First-principles data

Formula  Symmetry  System  Method  Result
K2SeS  P63mc  +3% biaxial strain in the (0001) plane  revM06  calculated minimum direct energy gap 3.907 eV
Ba₈Sr₂Au₃RhO₁₆  Pmm2  -  hybrid DFT (HSE06)  calculated band gap 2.33 eV
PuFeC₂  P4/nmm  -  DFT (r2SCAN)  average Pu Bader charge 1.62 e; average Fe Bader charge 0.53 e; average C Bader charge -1.07 e
Ba2BiMgO6  Fm-3m  -  DFT (r2SCAN)  abs. cross section per particle volume (small sphere in water, 400–700 nm) 2.8 μm²/μm³; abs. cross section per particle volume (small sphere in water, 700–1350 nm) 11 μm²/μm³